DFT results

Within DFT (r2SCAN), alpha-Gd2S3 is found to have an energy above the hull (EAH) of 0.0 meV/atom, a cohesive energy (E_coh) of 5.73 eV per atom and a crystallographic density Dx of 6.13 g cm⁻³. In the lab, Gd2S3 (Pnma) shows a density of 6.15 g/cm³ (orthorhombic).
Within LAK, orthorhombic intermetallic MoCr5AlGa [Pmm2] (superlattice, 1/1 stacking) is found to have an electronic DOS in a window of about ±0.4 eV centered on the Fermi energy of 0.623 states/eV per atom.